Calculated properties

With r²SCAN, we obtain for BaRuIrB2 in C2/c a magnetic moment of 0.00 μB per formula unit.
With GGA-PBEsol, we obtain for Ni2AuCu in P4mm (remark: another spin order may be lower) a total magnetization of 0.90 μB per formula unit.